DFT results

CoCuAl (Pm) was studied in SevenNet-l3i5 (machine-learned potential), where its unit cell volume (12 atoms) equals 145.3 Å³.
Sr2CaTi3O9 (#65) was studied in DFT-PBE, where its unit-cell volume (Z = 2) equals 362.1 Å³.
Within SevenNet-0+D3(BJ) (machine-learned potential), Lu3ScS4F4 (#107) is found to have a unit cell volume of 352.4 Å³ and a number of formula units Z of 2.
Sr2Rh3Sb4 (#69) was studied in DFT-r2SCAN, where its volume of the unit cell (36 atoms) equals 867.6 Å³ and its volume per atom equals 24.10 Å³.
K2BaSnTe4 (#121) was studied in DFT-r2SCAN, where its unit cell volume equals 610.9 Å³, its number of formula units Z equals 2 and its volume per atom equals 38.18 Å³.
Within PBE+U, CdMnC2O6 (#148) is found to have a cell volume V (hexagonal axes) of 341.1 Å³ and a number of formula units Z of 3.
Within DFT-r2SCAN, ScPSO7 (#1) is found to have a unit-cell volume of 126.1 Å³ and a number of atoms in the cell of 10.
Mg3ZnS4 (#215) was studied in vdW-DF, where its volume of the conventional unit cell equals 188.0 Å³ and its number of atoms in the cell equals 8.
Zn2SnSiO6 (#146) was studied in MACE-MPA-0 (machine-learned potential), where its unit cell volume (hexagonal axes, 30 atoms) equals 319.2 Å³ and its volume per atom equals 10.64 Å³.
Within optB88-vdW, TaCo (#221) (remark: not the ground state) is found to have a unit cell volume (Z = 1) of 29.02 Å³.
Within vdW-DF-cx, Pb2TiO4 (#44) is found to have a cell volume V of 200.6 Å³, a number of formula units Z of 2 and a volume per atom of 14.33 Å³.
Within DFT-HSE06, Mg2CdZn2Se5 (#44) is found to have a cell volume V (20 atoms) of 511.2 Å³.
LiGaAsCl (I212121) was studied in PET-MAD-S 1.6+D3(BJ) (machine-learned potential), where its unit-cell volume (16 atoms) equals 354.5 Å³.
Within DFT-r2SCAN, HfTi2Mo3C6 (P63/mcm) is found to have a conventional cell volume of 251.3 Å³ and a number of atoms in the cell of 24.
Na3WO4 (#121) was studied in DFT-PBEsol, where its cell volume V (Z = 2) equals 247.3 Å³ and its volume per atom equals 15.46 Å³.
Within DFT-PBEsol, NaTlCdS2 (C2/m) is found to have a unit cell volume of 501.8 Å³ and a number of atoms in the cell of 20.